Calculated properties

Calculations on Al at the Nb position (Al_{Nb}) in a-Nb–O (28.6 at.% Nb and 71.4 at.% O) with HSE06 (remark: this method failed its lab check; a learned potential made the glass) yield a std. dev. of the 0/-1 charge transition level (above VBM, over sites) of 0.18 eV, a std. dev. of the -1/-2 charge transition level (above VBM, over sites) of 0.17 eV and a std. dev. of the 0/-2 charge transition level (above VBM, over sites) of 0.13 eV.
Calculations on monoclinic ordered SrPt3Sn0.5Si0.5 (space group C2/m) with r²SCAN yield a width of the hyperbolic frequency range of 0.00 eV and a ⟨ε2^inter⟩ (800–2500 nm) of 32.
Calculations on orthorhombic Am4O9Y (space group Imm2) with r²SCAN yield a per-atom electron population of the occupied O(2p) states of 4.7 and a barycentre of the filled part of the O 2p band referenced to the Fermi energy of -3.54 eV.
Calculations on monoclinic zirconium(IV) nitride (space group P21/m) with r²SCAN yield a magnetization M of 0.00 μ_B/atom.